First-principles data

r²SCAN predicts that Pt2HfSc2 [P4/mbm] has a reflectance (450 nm) of 44 %, a reflectance (550 nm) of 57 %, a reflectance (633 nm) of 60 % and a reflectance (650 nm) of 62 %. r²SCAN gives InAu4P10 [R3m] a reflectance (450 nm) of 43 %, a reflectance (550 nm) of 41 %, a reflectance (633 nm) of 38 % and a reflectance (650 nm) of 38 %. r²SCAN gives SrTcPH [P4/nmm] a reflectance (450 nm) of 36 %, a reflectance (550 nm) of 39 %, a reflectance (633 nm) of 31 % and a reflectance (650 nm) of 29 %. r²SCAN gives Pd3SrBaP3 [Immm] a reflectance (450 nm) of 36 %, a reflectance (550 nm) of 35 %, a reflectance (633 nm) of 38 % and a reflectance (650 nm) of 40 %. r²SCAN gives ZnFe4 [Fmmm] a reflectance (450 nm) of 50 %, a reflectance (550 nm) of 54 %, a reflectance (633 nm) of 59 % and a reflectance (650 nm) of 59 %. r²SCAN predicts that Cu3NiCa2Ge4 [P-4m2] has a reflectance (450 nm) of 37 %, a reflectance (550 nm) of 57 %, a reflectance (633 nm) of 68 % and a reflectance (650 nm) of 69 %. r²SCAN gives Ru3Sc3SiP2 [P-62m] a reflectance (450 nm) of 47 %, a reflectance (550 nm) of 46 %, a reflectance (633 nm) of 51 % and a reflectance (650 nm) of 51 %. r2SCAN+rVV10 predicts that La6Ge3TeSe2 [C2/m] has a reflectance (450 nm) of 35 %, a reflectance (550 nm) of 30 %, a reflectance (633 nm) of 31 % and a reflectance (650 nm) of 32 %. r²SCAN gives Rh2ZrHf3 [P4/mmm] a reflectance (450 nm) of 44 %, a reflectance (550 nm) of 59 %, a reflectance (633 nm) of 63 % and a reflectance (650 nm) of 63 %. r²SCAN gives AgPtBa2 [Amm2] a reflectance (450 nm) of 40 %, a reflectance (550 nm) of 38 %, a reflectance (633 nm) of 44 % and a reflectance (650 nm) of 45 %. r²SCAN gives NdGeSi [Imma] a reflectance (450 nm) of 53 %, a reflectance (550 nm) of 58 %, a reflectance (633 nm) of 61 % and a reflectance (650 nm) of 61 %. r²SCAN gives GaIrRhLa2 [P4/nmm] a reflectance (450 nm) of 53 %, a reflectance (550 nm) of 53 %, a reflectance (633 nm) of 57 % and a reflectance (650 nm) of 57 %.